First-principles data

## Y16Ru5In14 in P2/m, #10
DFT (r2SCAN) results
Y 4d partial density of states at the Fermi level per eV per Y atom: 0.62
Ru 4d partial density of states at the Fermi level per eV per Ru atom: 0.51
In 5s partial density of states at the Fermi level per eV per In atom: 0.029
In 5p partial density of states at the Fermi level per eV per In atom: 0.42

## Co2Al3 in P-3m1, #164, +2% (11-20) biaxial strain
PBEsol+DMFT results
maximum dynamically screened moment of a d shell in the paramagnetic state: 0.189 Bohr magnetons
largest unscreened (instantaneous) d-shell local moment: 1.343 Bohr magnetons
quasiparticle mass enhancement factor m*/mb: 1.361

## MgBeTe2 in I-42d, #122, for T = 600 K
r²SCAN+rVV10 results
force from third-order IFCs as % of that from second-order IFCs at classical thermal displacements: 28
percent 4-phonon contribution to τ⁻¹ of heat-carrying phonons: 25
percent of lattice heat conduction due to interband phonon tunneling: 2

## Co3Pt4Ni in I4/mmm, #139
AM05 results
net magnetization: 0.99 μB per atom